DFT results

[LDA] RuTiCN (space group R3m): unit cell volume (hexagonal axes) = 116.2 Å³, number of atoms in the cell = 12
[MACE-MPA-0 (machine-learned potential)] Ni5MnCoFe7 (space group P4mm): cell volume = 159.0 Å³, number of atoms in the cell = 14
[PBEsol] InAlN2 (space group P3m1): cell volume = 51.61 Å³, number of formula units Z = 1
[PET-OMAD-S+D3(BJ) (machine-learned potential)] MgCaAsCl (space group R-3m) (remark: doubtful: it relaxed to a cell whose proportions differ from the given one's by over 8%): volume of the conventional unit cell (hexagonal axes, Z = 6) = 543.8 Å³